DFT results

Crystal & Symmetry & Theory & Result \\
\hline
Ga(HF2)F2 & C2/c, No. 15 & r²SCAN+SOC & valence spin splitting 0.00 meV; valence spin splitting coefficient α 0.00 eV Å; conduction spin splitting 0.00 meV; conduction spin splitting coefficient α 0.00 eV Å \\
K2Na2HgSb2 & R-3m, No. 166 & r²SCAN+SOC & valence spin splitting 0.00 meV; valence spin splitting coefficient α 0.00 eV Å; conduction spin splitting 0.00 meV; conduction spin splitting coefficient α 0.00 eV Å \\
NaInPo2 & I4/mcm, No. 140 & r²SCAN+SOC & valence spin splitting 0.00 meV; valence spin splitting coefficient α 0.00 eV Å; conduction spin splitting 0.00 meV; conduction spin splitting coefficient α 0.00 eV Å \\
Na3Tl3PdO8 & R-3m, No. 166 & r²SCAN+SOC & valence spin splitting 0.00 meV; valence spin splitting coefficient α 0.00 eV Å; conduction spin splitting 0.00 meV; conduction spin splitting coefficient α 0.00 eV Å \\
Cs6MgCl8 & Fm-3m, No. 225 & r²SCAN+SOC & valence spin splitting 0.00 meV; valence spin splitting coefficient α 0.00 eV Å; conduction spin splitting 0.00 meV; conduction spin splitting coefficient α 0.00 eV Å \\
Ba2ZnZrS5 & Cmc2_1, No. 36 & r²SCAN+SOC & valence spin splitting 0.00 meV; conduction spin splitting 0.00 meV \\
YRhTeO6 & P-31c, No. 163 & r²SCAN+SOC & valence spin splitting 0.00 meV; valence spin splitting coefficient α 0.00 eV Å; conduction spin splitting 0.00 meV; conduction spin splitting coefficient α 0.00 eV Å \\
C4H9NO4S & Pc, No. 7 & r²SCAN+SOC & valence spin splitting 0.00 meV; conduction spin splitting 0.00 meV \\